r2SCAN meta-GGA predicts that Th2BiO2I in P4mm (remark: doubtful: it relaxed to a cell whose proportions differ from the given one's by over 8%) has a unit cell volume of 153.8 Å³ and a number of formula units Z of 1.
r2SCAN meta-GGA predicts that Ga$_{2}$RuCa in Pnma, No. 62 has a unit cell volume of 300.8 Å³ and a number of atoms in the cell of 16.
r2SCAN+rVV10 predicts that Ti$_{13}$Se$_{10}$S$_{16}$ in P-3m1, No. 164 has a conventional cell volume (39 atoms) of 789.4 Å³ and a volume per atom of 20.24 Å³.
r2SCAN meta-GGA gives LaKTe$_{4}$ in P4/nbm, No. 125 a cell volume V of 439.8 Å³ and a number of atoms in the cell of 12.
r2SCAN+rVV10 gives trigonal selenium in P3$_{2}$21, No. 154 a cell volume V of 80.54 Å³ and a number of atoms in the cell of 3.
r2SCAN-L predicts that ordered MgS$_{0.5}$Te$_{0.5}$ in P3m1, No. 156 has a cell volume V (4 atoms) of 109.4 Å³.
r2SCAN meta-GGA predicts that PdTbGe$_{2}$ in Immm, No. 71 has a conventional cell volume (Z = 8) of 618.2 Å³.
r2SCAN+U predicts that V$_{2}$CrFe$_{2}$LiO$_{8}$ in P4$_{3}$2$_{1}$2, No. 96 has a conventional cell volume (Z = 4) of 575.1 Å³ and a volume per atom of 10.27 Å³.